Calculated properties

ZnAl4TcS8 in Cm
functional: r2SCAN+rVV10
magnetic moment: 0.00 μB per formula unit

KTeCl5 in Cc
functional: r²SCAN
magnetic moment: 0.00 μB per formula unit

Sr$_3$MoO$_6$ (strontium molybdenum oxide) in P1
functional: r²SCAN
magnetic moment: 0.00 μB per formula unit

Co2Si in Fm-3m
functional: WC
remark: doubtful
magnetic moment: 0.33 μB per formula unit

GdFe2Si2 in I4/mmm
functional: MGGAC
magnetic moment: 11.05 μB per formula unit

Mn-Fe-Zn compound Mn$_2$FeZn in P4mm
functional: r²SCAN
magnetic moment: 0.00 μB per formula unit

Tl8Si3Te3S7 in P1
functional: r2SCAN+rVV10
magnetic moment: 0.00 μB per formula unit

Fe-Co-Ga compound Fe$_4$CoGa in P4/mmm
functional: r²SCAN
magnetic moment: 12.26 μB per formula unit

ClF$_2$P in P$\bar{1}$
functional: r2SCAN+D4
magnetic moment: 0.00 μB per formula unit

ScGaO2 in P-1
functional: r²SCAN
magnetic moment: 0.00 μB per formula unit

K$_2$GdF$_5$ (potassium gadolinium fluoride) in I4mm
functional: r2SCAN+rVV10
magnetic moment: 7.00 μB per formula unit

BaHfN$_6$Sr$_4$Zn$_2$ in P4/nmm
functional: GGA-PBEsol
magnetic moment: 0.00 μB per formula unit

Bi5V2O12 in C2
functional: r2SCAN+U
magnetic moment: 0.00 μB per formula unit

AuAlSe$_2$ (gold aluminum selenide) in P4$_2$/m
functional: r2SCAN+rVV10
magnetic moment: 0.00 μB per formula unit

mercuric cyanamide in P2$_1$/c
functional: r2SCAN+rVV10
magnetic moment: 0.00 μB per formula unit

Fe-Pt-Zn compound FePt$_6$Zn in P4/mmm
functional: WC
magnetic moment: 4.03 μB per formula unit

Zn-Al compound ZnAl$_3$ in Pm$\bar{3}$m
functional: r²SCAN
magnetic moment: 0.00 μB per formula unit

Ba-Pt compound Ba$_4$Pt in R$\bar{3}$m
functional: r2SCAN+rVV10
magnetic moment: 0.03 μB per formula unit

BaIr4Ge4 in I4/m
functional: r²SCAN
magnetic moment: 0.00 μB per formula unit

pyrite-type palladium diantimonide
functional: r2SCAN+rVV10
magnetic moment: 0.00 μB per formula unit

Ni$_{26}$Bi$_{15}$S$_{16}$ (nickel bismuth sulfide) in P1
functional: r2SCAN+rVV10
magnetic moment: 0.00 μB per formula unit

Mg$_2$SnS$_4$ (magnesium tin sulfide) in I4/mmm
functional: LDA
magnetic moment: 0.00 μB per formula unit

double perovskite Ba$_2$NbO$_6$Sc
functional: HSE06
magnetic moment: 0.00 μB per formula unit

Cr$_2$Si (chromium silicide) in Pnma
functional: r²SCAN
magnetic moment: 0.04 μB per formula unit

Al$_2$GeNiO$_6$ in R3
functional: r2SCAN+U
remark: the magnetic order is undecided
magnetic moment: 2.0 μB per formula unit

Fe-Pt compound FePt$_2$ in I4/mmm
functional: GGA-PBE
magnetic moment: 3.60 μB per formula unit

ZrNb7 in P4/mmm
functional: r²SCAN
magnetic moment: 0.00 μB per formula unit

BLa$_2$N$_3$Zn$_2$ in C2/m
functional: r²SCAN
magnetic moment: 0.00 μB per formula unit

Hf-Zr-Cr-Mn compound Hf$_3$ZrCr$_2$Mn$_6$ in R3m
functional: r²SCAN
remark: doubtful; another spin order may be lower
magnetic moment: 6.18 μB per formula unit

Ti-Fe-Co-Ir compound Ti$_6$Fe$_2$Co$_3$Ir in I4mm
functional: GGA-PBEsol
remark: another spin order may be lower
magnetic moment: 3.13 μB per formula unit

Mo-Co-Al compound MoCo$_2$Al in Fm$\bar{3}$m
functional: PBEsol+SOC
magnetic moment: 2.45 μB per formula unit

ZrSn2F8 in P-1
functional: r2SCAN+rVV10
magnetic moment: 0.00 μB per formula unit